| Compound | Space group | Case | Method | Result |
|---|---|---|---|---|
| trigonal GaInSeTe | P3m1, #156 | ultrathin sheet, 2-layer-thick film | MACE-MPA-0+D3(BJ) (machine-learned potential) | cleavage energy 0.25 J/m2 |
| orthorhombic Mn2NaN3 | Cmc21, #36 | - | DFT-r2SCAN | crystal density 3.98 g/cc; energy relative to competing phases 97 meV per atom; cohesive energy of the solid 4.01 eV/atom; Fermi-level density of states 0.26 per eV per atom |
| orthorhombic CrK2P2 | Ibam, #72 | - | DFT-r2SCAN | maximum magnetic moment on an individual atom 1.84 μB; spontaneous magnetization 0.00 T; ferromagnetic stabilization energy relative to the lowest competing magnetic order -33.7 meV per magnetic atom |
| monoclinic Sb3AsO2S4 | P21, #4 | - | r2SCAN+D4 | magnetic moment per atom 0.00 Bohr magnetons per atom |